Simulation summary

## Na5Pr4Ge4O16F in I-4
DFT-r2SCAN results
unit cell volume: 840.0 Å³
number of formula units Z: 2

## cubic Mg₂SiO₄ in Fd-3m
DFT-PBE results
unit cell volume (Z = 8): 546.9 Å³

## rhombohedral ruthenium manganese telluride RuMn₃Te₈ in R-3
PET-OMat-S (machine-learned potential) results
unit cell volume (hexagonal axes): 780.4 Å³
number of atoms in the cell: 36

## Hf2Ni in I4/mcm
PET-OMat-S (machine-learned potential) results
unit cell volume (Z = 4): 214.2 Å³

## hexagonal cesium mercury nickel bromide Cs₂HgNiBr₆ in P-6m2
DFT-r2SCAN results
unit cell volume: 676.0 Å³
number of atoms in the cell: 20

## orthorhombic Ti-Mo compound TiMo₃ in Cmmm
EAM (force field) results
unit cell volume: 128.3 Å³
number of formula units Z: 2

## orthorhombic calcium copper oxide Ca₂CuO₃ in Immm
DFT-HSE06 results
unit cell volume (12 atoms): 149.6 Å³
volume per atom: 12.47 Å³

## trigonal Mg-Lu-Sc compound Mg₃Lu₂Sc in P-3m1
PET-OMAD-S (machine-learned potential) results
unit cell volume: 144.2 Å³
number of atoms in the cell: 6
volume per atom: 24.03 Å³

## rhombohedral cadmium zinc telluride Cd₄ZnTe₅ in R3m
DFT-r2SCAN results
unit cell volume (hexagonal axes): 1017 Å³
number of formula units Z: 3

## isoferroplatinum (Pt₃Fe)
EAM (force field) results
unit cell volume: 55.68 Å³
number of atoms in the cell: 4
volume per atom: 13.92 Å³

## cubic gallium aluminum oxide GaAl₃O₆ in Ia-3
DFT-r2SCAN results
unit cell volume: 724.8 Å³
number of formula units Z: 8
volume per atom: 9.060 Å³

## Ni3CoPt4 in C2/m
PET-OMat-S (machine-learned potential) results
unit cell volume (Z = 2): 213.6 Å³

## cubic perovskite LiWO₃ in Pm-3m
DFT-r2SCAN results
unit cell volume: 57.55 Å³
number of atoms in the cell: 5

## monoclinic CuSi₂Sb₃ in Cc
DFT-r2SCAN results
unit cell volume (Z = 4): 633.6 Å³
volume per atom: 26.40 Å³

## rhombohedral gallium aluminum nitride Ga₂Al₃N₅ in R3m
DFT-PBEsol results
unit cell volume (hexagonal axes): 325.3 Å³
number of formula units Z: 3

## hexagonal ReSSe in P-6m2
PBE+D3(BJ) results
unit cell volume: 106.4 Å³
number of formula units Z: 2

## tetragonal calcium cobalt nitride CaCoN in P4/nmm
DFT-r2SCAN results
unit cell volume (Z = 2): 87.00 Å³
volume per atom: 14.50 Å³

## tetragonal scandium rhodium platinum boride ScRh₂PtB in P4/mmm
DFT-PBEsol results
unit cell volume (5 atoms): 69.26 Å³

## orthorhombic tin zinc oxide SnZn₂O₃ in Cmc2₁
DFT-PBE results
unit cell volume: 341.0 Å³
number of atoms in the cell: 24

## Y3Pt7Be2 in R-3m
DFT-PBE results
unit cell volume (hexagonal axes, 36 atoms): 614.5 Å³

## AgIn2AsS2 in Cc
r2SCAN+rVV10 results
unit cell volume (24 atoms): 613.2 Å³

## monoclinic Fe₂Te₃Se in Pm
r2SCAN+rVV10 results
unit cell volume: 118.7 Å³
number of formula units Z: 1
volume per atom: 19.79 Å³

## tetragonal Lu-Cu-Zn-Ag compound Lu₆Cu₂ZnAg₃ in I4mm
SevenNet-l3i5 (machine-learned potential) results
unit cell volume: 513.9 Å³
number of atoms in the cell: 24
volume per atom: 21.41 Å³

## rhombohedral Al₄N₃P in R3m
WC results
unit cell volume (hexagonal axes, 24 atoms): 299.0 Å³
volume per atom: 12.46 Å³

## monoclinic CdZn₄Se₃Te₂ in C2
DFT-HSE06 results
unit cell volume (20 atoms): 529.9 Å³

## hexagonal V-Cu compound V₃Cu₄ in P6/mmm
r2SCAN+SOC results
unit cell volume: 88.09 Å³
number of formula units Z: 1

## cubic Th-Bi compound ThBi in Pm-3m
r2SCAN+rVV10 results
unit cell volume (2 atoms): 60.82 Å³
volume per atom: 30.41 Å³

## rhombohedral sodium ruthenium fluoride NaRuF₆ in R-3
DFT-r2SCAN results
remark: doubtful: two programs disagree under PBEsol
unit cell volume (hexagonal axes): 349.1 Å³
number of atoms in the cell: 24

## orthorhombic iridium platinum silicide IrPtSi₂ in Pmc2₁
PET-OMat-S (machine-learned potential) results
unit cell volume (8 atoms): 119.2 Å³

## tetragonal Co-Pt-Cu compound CoPtCu in P4/nmm
r2SCAN-L results
unit cell volume (6 atoms): 77.23 Å³

## orthorhombic Mg-Ag compound MgAg₂ in Cmcm
MACE-MPA-0 (machine-learned potential) results
unit cell volume (Z = 4): 220.4 Å³
volume per atom: 18.37 Å³

## tetragonal rubidium scandium gallium chloride Rb₂ScGaCl₆ in I4/m
r2SCAN+rVV10 results
unit cell volume: 579.0 Å³
number of atoms in the cell: 20